First-principles data

r2SCAN+U gives monoclinic La2NiRhO6 [C2/m] an absolute value of the nuclear quadrupole coupling constant of nickel of 0.897 MHz, a highest nuclear quadrupole resonance frequency of nickel of 0.461 MHz, a zz component of the Rh electric-field-gradient tensor in its principal axis system of -17.0 ×10²¹ V/m² and a η of the EFG at Rh of 0.02.
r2SCAN+rVV10 predicts that C9H10N4O2S [P-1] has a m_e* (19° from [1−11]) of 5.7 m_0, an electron mass in a direction 29° away from the perpendicular to the b–c plane of 8.2 m_0 and an effective mass of electrons at an angle of 12° to the crystallographic b axis of 20 m_0.
r²SCAN gives orthorhombic La2Pd3 [Immm] a density of states within about 0.2 eV of the Fermi energy of 0.669 states/eV per atom, a polycrystalline shear modulus in the Voigt-Reuss-Hill approximation of 13.71 GPa, a polycrystalline Young's modulus (Hill) of 39.14 GPa, a Poisson's ratio (Hill) of 0.428, an aggregate compressional wave velocity V_P of 3.509 km s⁻¹ and a polycrystalline shear wave velocity of 1.248 km s⁻¹.
r2SCAN with the coupling to phonons predicts that hexagonal Nb3C2Se [P63/mmc] has an electronic specific heat coefficient γ calculated with r2SCAN of 7.07 mJ/(mol K²).